DFT results

Crystal  Symmetry  Method  Volume of the conventional unit cell (12 atoms) [Å³]
Au3SnBi2  I4/mmm  LDA  283.8